Simulation summary

- C16H19BrO3 (space group P-1): r2SCAN+rVV10 distance to the next valence band 0.01 eV
- CaW₂O₆ (calcium tungsten oxide) (space group P-31m, no. 162): vdW-DF2 (remark: doubtful: it relaxed to a cell whose proportions differ from the given one's by over 8%) reflectance at 589 nm 11.43 %, refractive index at 589 nm 2.021, extinction coefficient at 589 nm 0.003, refractive index at 193 nm 1.695, extinction coefficient at 193 nm 0.499
- CuTa₂S₄ (copper tantalum sulfide) (space group P3m1, no. 156): r2SCAN+D4 energy of formation -1.07 eV per atom
- BaP₂O₆ (barium metaphosphate) (space group C2/c, no. 15): DFT (PBEsol) hole mass (harmonic mean over directions) 2.333 m_e
- Ni₅Si (nickel silicide) (space group Cmmm, no. 65), (131)-oriented surface, outermost layer Ni₅Si, subsurface Ni₅Si: DFT (r2SCAN) work function 5.00 eV
- beta-glycine (aminoethanoic acid): r2SCAN+rVV10 shifted to the HSE06 gap refractive index at 589 nm (along b) 1.53, refractive index at 589 nm (at 6° from c) 1.62, refractive index at 589 nm (nearly perpendicular to the bc plane) 1.72
- K2NaSb (space group F-43m): DFT (r2SCAN) mean electron mass 0.15 electron masses
- film of hexagonal WN(0001) on hexagonal Cd(0001): r2SCAN+rVV10 work of separation 3.46 J/m², shortest distance across 2.95 Å, contact potential 1.31 eV
- Fr₂Cu₂VTe₄ (francium copper vanadium telluride) (space group C222, no. 21): r2SCAN+rVV10 resistivity times mean free path along worst axis 903 ×10⁻¹⁶ Ω m², spin polarisation of current 100 %
- NaNb₂O₄(AsO₄) (space group P2₁/c, no. 14): DFT (r2SCAN) quadrupole coupling size (As) 29.2 MHz, highest NQR line (As) 14.6 MHz
- antifluorite Rb2Se (space group Fm-3m): r2SCAN+rVV10 shifted to the HSE06 gap refractive index at long wavelengths 1.82, electronic permittivity 3.30, refractive index at 589 nm 1.91, Abbe number 10, onset of direct absorption at 1 per μm 3.07 eV, calculated onset above band gap 0.35 eV
- BaHI₃O₉ (space group P2₁/c, no. 14), excess electron self-trapped as a small polaron: DFT (r2SCAN) trapping energy 1.25 eV, level below conduction band 2.72 eV, distortion energy 1.47 eV, hopping barrier 0.47 eV
- VPt₅ intermetallic (space group P4/mmm, no. 123): TM energy of formation -0.26 eV per atom
- amorphous Si–N–O (36.4 at.% Si, 18.2 at.% N and 45.5 at.% O), Co dopant on a Si site (Co_Si), mean of the individual site values: hybrid DFT (HSE06) (remark: this method missed its lab check in oxides; a learned potential made the glass; HSE06 spreads holes too much in silica) vertical level above valence band (charge 0 to -1) 2.13 eV, vertical level below conduction band (charge 0 to -1) 3.40 eV, vertical level above valence band (charge -1 to -2) 4.23 eV, vertical level below conduction band (charge -1 to -2) 1.22 eV, vertical level above valence band (charge -2 to -1) 2.20 eV, vertical level below conduction band (charge -2 to -1) 3.26 eV
- TaRh2Zn (space group I4/mmm): DFT (r2SCAN) resistivity times mean free path along worst axis 52.4 ×10⁻¹⁶ Ω m²
- Pu₂Cl₃F (space group C2/m, no. 12): r2SCAN+U sizes of spin moments (with spin-orbit coupling, Pu) 4.90 μB